Simulation summary

Compound  Space group  Theory  Remark  Result
Pt2Ni3Al5  P2/m, No. 10  PET-OMAD-S (machine-learned potential)  -  volume of the unit cell 128.1 Å³; number of atoms in the cell 10
Fe2Ir3RhPt3  Cm  PBEsol  not the ground state  conventional cell volume (18 atoms) 248.1 Å³; volume per atom 13.78 Å³
LaPt4P6  C2/c  r2SCAN  -  unit cell volume (44 atoms) 768.7 Å³
Hf2ZrSiO8  I-4  r2SCAN  -  conventional cell volume 254.7 Å³; number of formula units Z 2
Cs2PbGeI6  Fm-3m, No. 225  PET-OMat-S (machine-learned potential)  -  volume of the conventional unit cell (Z = 4) 1905 Å³
La2MnFe3As4  P-4m2, No. 115  PBEsol  not the ground state  volume of the unit cell (Z = 1) 168.3 Å³
CaFeOTe  Cmcm, No. 63  MACE-MPA-0 (machine-learned potential)  -  unit cell volume 336.3 Å³; number of atoms in the cell 16
Ag3Sc3ZrTe8  R-3m  r²SCAN+rVV10  -  cell volume V (hexagonal axes, 45 atoms) 1254 Å³; volume per atom 27.87 Å³